Simulation summary

CuRbTe (space group Pmma) by a constant relaxation time in r2SCAN with spin-orbit coupling -> Seebeck coefficient at 600 K and an electron concentration of 10²⁰ cm⁻³ in the constant relaxation time approximation -122 uV/K, Seebeck coefficient at 600 K and a hole concentration of 10²⁰ cm⁻³ in the constant relaxation time approximation 248 uV/K